- PbGaIBr4 (C2/m): r2SCAN+rVV10 Vzz at the Pb nucleus 29.8 ×10²¹ V/m², ηQ(Pb) 0.60, Vzz at the Ga nucleus 5.77 ×10²¹ V/m², ηQ(Ga) 0.87, abs(CQ) for Ga 23.9 MHz, highest nuclear quadrupole resonance frequency of gallium 13.4 MHz
- Zr3NiIr2ZnIn2 (Amm2): DFT (r2SCAN) (remark: metallic, and in good metals electrons carry most of the heat) B/G ratio 2.58, speed of longitudinal sound waves 4.68 km s⁻¹, transverse elastic wave velocity vt 2.37 km s⁻¹, mean sound velocity vm 2.65 km s⁻¹, θD 302 K, minimum phonon thermal conductivity 0.77 W m⁻¹ K⁻¹
- LaCuZnP2 (P3m1), electron carriers: HSE06 with spin–orbit coupling maximum S²σ/τ at room temperature 11 ×10¹⁰ W/(m K² s), maximum S²σ/τ at 600 K 28 ×10¹⁰ W/(m K² s), maximum S²σ/τ at 900 K 54 ×10¹⁰ W/(m K² s)
- B4NP2As (P3m1), under 7.5 GPa: DFT (r2SCAN) average volume per atom 10 Å³ per atom
- Sn3S3Se2Te (R3): r2SCAN+D3(BJ) lowest zone-centre optic mode frequency (negative when imaginary) 65.38 cm^-1
- half-Heusler HfPtSn: DFT (PBEsol) heat of formation -1.0 eV per atom
- calcium pernitride (I4/mmm): DFT (r2SCAN) single-crystal elastic constant C11 139 GPa, single-crystal elastic constant C12 50.7 GPa, single-crystal elastic constant C13 25.9 GPa, single-crystal elastic constant C33 339 GPa, single-crystal elastic constant C44 7.7 GPa, single-crystal elastic constant C66 63.6 GPa
- InAl4PSb4 (I-4), under 1.5 GPa: hybrid DFT (HSE06) calculated VBM–CBM gap 1.8 eV
- ScRu2Si2 (I4/mmm): DFT (r2SCAN) unscreened plasma energy of the conduction electrons 4.55 eV, unscreened plasma energy (minimum over polarisation directions) 4.22 eV, lowest plasmon energy 18.24 eV, solar absorptance of an opaque sample 48 %, VLT (10 nm film) 29 %, spectral width of the indefinite-permittivity range 0.00 eV
- Cd8SbAsP2I4 (P1), temperature: 300: Boltzmann equation in r2SCAN+rVV10 isotropically averaged lattice contribution to the thermal conductivity at room temperature (vdW-corrected r2SCAN) 0.40 W m⁻¹ K⁻¹, lowest principal lattice thermal conductivity at room temperature from the phonon Boltzmann equation with r2SCAN force constants 0.34 W m⁻¹ K⁻¹, anisotropy factor κ_lat(max)/κ_lat(min) at room temperature from the BTE with the r2SCAN meta-GGA 1.31, average frequency-normalised phonon linewidth at room temperature (Boltzmann transport, r2SCAN) 7.90 %, off-diagonal fraction κOD/κL at room temperature (BTE, r2SCAN) 35.00 %
- CsHTe (Amm2): r2SCAN+rVV10 pressure derivative of the band gap -181 meV/GPa, calculated ∂Eg/∂(ln V) 2.38 eV, calculated volume deformation potential of the minimum direct band gap 1.32 eV, bulk modulus (K) 13.1 GPa
- RhPt (Pmmn): DFT (r2SCAN) magnitude of ms(Rh) with SOC 0.00 μ_B, total spin magnetization with SOC 0.00 μB per formula unit
- BaCuSeF (P4/nmm), Pm(Cu): r2SCAN with HSE06 band edges (remark: 4f levels left out) (1−/2−) double acceptor level above the valence band 2.25 eV, (1−/2−) double acceptor level below the conduction band 0.29 eV
- Y2IrTe (R-3m): r2SCAN+rVV10 heat of formation -1.2 eV per atom
- MnPdP (P-62m): DFT (r2SCAN) (remark: not the ground state) density ρ 7.290 g/cm^3, avg. NN distance rNN 2.472 Å, a-axis lattice constant 6.416 Å, c 3.686 Å, mean bond length between the Pd site and its 4 nearest neighbours 2.448 Å
- CuCrGeS4 (Imma): hybrid DFT (HSE06) calculated direct gap Eg^dir 0.78 eV
- Fe6GaGe (P4/mmm): DFT (r2SCAN) unscreened plasma energy of the conduction electrons 4.28 eV, unscreened plasma energy (minimum over polarisation directions) 4.21 eV, lowest plasmon energy 18.58 eV, negative of the ratio of the real to the imaginary part of the permittivity at 633 nm 0.44, solar absorptance of an opaque sample 37 %, VLT (10 nm film) 21 %
- AgPdPtF6 (P42nm): DFT (r2SCAN) effective density of states in the valence band at room temperature 3.4e+20 per cm³, separation of the two highest valence bands in the VBM spin channel 0.00 eV, E_VBM − E_VBM(opposite spin) 0.98 eV
- Ba2CaS3 (Immm): r2SCAN+rVV10 energy above the convex hull 62 meV/atom, cohesive energy per atom 5.05 eV per atom, density ρ 3.87 g/cm^3
- Mg2NiIn3 (Cmcm): DFT (r2SCAN) unscreened plasma energy of the conduction electrons 4.27 eV, unscreened plasma energy (minimum over polarisation directions) 3.62 eV, lowest plasmon energy 11.86 eV, negative of the ratio of the real to the imaginary part of the permittivity at 633 nm 0.15, solar absorptance of an opaque sample 32 %, VLT (10 nm film) 13 %
- Fe2PtAu (Pmmm): DFT (r2SCAN) heat of formation -0.1 eV per atom
- AlCrO2Cl2 (Pmm2): r2SCAN+D3(BJ)+SOC largest atomic spin magnetic moment 2.886 μ_B, maximum magnitude of the site-projected orbital moment 0.022 μ_B
- Sr2V0.875Sn0.125O4 (I4/mmm), random substitutional alloy: hybrid DFT (HSE06) calculated VBM–CBM gap 2.5 eV
- γ-indium(II) selenide, p-type conduction: PBEsol on HSE06 bands with spin–orbit coupling ħω_max 28 meV
- Ni3Zn (Pm-3m): DFT (r2SCAN) magnetization M 0.4 μ_B/atom
- cubic cesium cadmium trichloride, p-type conduction: r2SCAN with spin–orbit coupling maximum S²σ/τ at room temperature 26 ×10¹⁰ W/(m K² s), maximum S²σ/τ at 600 K 45 ×10¹⁰ W/(m K² s), maximum S²σ/τ at 900 K 68 ×10¹⁰ W/(m K² s)
- (100)-oriented tetragonal yttrium oxide fluoride surface (P4/nmm), terminated by YOF over YOF: DFT (r2SCAN) γ_surf 1.2 J/m²
- Fe3V2Sb(PO4)6 (R3): r2SCAN+U Fe 3d orbital occupancy per atom 5.6, centre of gravity of the occupied Fe 3d states with respect to the top of the valence band -7.51 eV, V 3d orbital occupancy per atom 3.4, centre of gravity of the occupied V 3d states with respect to the top of the valence band -0.81 eV, Sb 5s orbital occupancy per atom 0.7, centre of gravity of the occupied Sb 5s states with respect to the top of the valence band -12.45 eV
- Ti4TaRu (C2/m): DFT (r2SCAN) single-crystal elastic constant C11 264 GPa, single-crystal elastic constant C12 107 GPa, single-crystal elastic constant C13 101 GPa, single-crystal elastic constant C22 225 GPa, single-crystal elastic constant C23 116 GPa, single-crystal elastic constant C33 254 GPa
- FrNiAlF6 (Imma): r2SCAN+U energy above the convex hull 0.0 meV/atom, density ρ 5.41 g/cm^3, formation energy per atom including spin-orbit coupling -3.234 eV per atom
- SrAg2O2 (I41/amd): DFT (r2SCAN) compression modulus 75 GPa
- Cs3MgF5 (I4/mcm): DFT (r2SCAN) average volume per atom 22 Å³ per atom